Computed values

1. scheelite calcium wolframate, ion: Ca, by: vacancy, directions: 1: r2SCAN (on a learned potential's structures, which DFT didn't relax again where its forces were small, with any size correction from that potential's own relaxations) migration barrier for Ca by vacancies 1.94 eV